| Compound | Symmetry | Method | Result |
|---|---|---|---|
| indium bismuthide (InBi) | P4/nmm | DFT-LDA | unit cell volume 114.3 Å³; number of formula units Z 2; volume per atom 28.58 Å³ |
| LiErS2 | R-3m | GGA-PBEsol | unit cell volume (hexagonal axes) 230.6 Å³; number of formula units Z 3 |